Calculated properties

orthorhombic BaCu2O2 (space group C222) | r2SCAN | magnetic moment per formula unit 0.00 μB
cubic La2Pa6As7 (space group Fm-3m) | r2SCAN | magnetic moment per formula unit 0.00 μB
monoclinic Fe2Pt3Pd7 (space group C2/m) | SOGGA (remark: another spin order may be lower) | magnetic moment per formula unit 9.27 μB
tetragonal Ni3AuO4 (space group P42mc) | r2SCAN | magnetic moment per formula unit 0.01 μB
Ag2CdSiSe3S (space group Cm) | HSE06+D3 | magnetic moment per formula unit 0.00 μB
FeCr2SnO6 (space group R3) | PBEsol (remark: another spin order may be lower) | magnetic moment per formula unit 2.00 μB
monoclinic NiNbO4 (space group C2/m) | r2SCAN+U | magnetic moment per formula unit 1.00 μB
rhombohedral Al3H9S2O15 (space group R3m) | r2SCAN+rVV10 | magnetic moment per formula unit 0.00 μB